First-principles data

SrCuFe2F8 (Cmmm) by r2SCAN → volume of the unit cell 326.6 Å³, number of atoms in the cell 24
Zr2CN (R-3m) by r2SCAN → unit cell volume (hexagonal axes, 12 atoms) 151.0 Å³
PtSi (Pm-3m) by rev-vdW-DF2 → unit cell volume 29.28 Å³, number of atoms in the cell 2
Fe2CoS4 (Pban) by r2SCAN → volume of the conventional unit cell 295.0 Å³, number of formula units Z 2
Pd4CoFeTa2 (Cmmm) by HSE06 → unit cell volume (Z = 2) 236.1 Å³, volume per atom 14.76 Å³
α-Nb2C (Pnma) by r2SCAN0 → unit-cell volume 166.1 Å³, number of formula units Z 4
Sn5S2SeTe2 (I4mm) by optB88-vdW → volume of the conventional unit cell 617.5 Å³, number of formula units Z 2
wurtzite ZnO by HSE06 → unit-cell volume (4 atoms) 47.88 Å³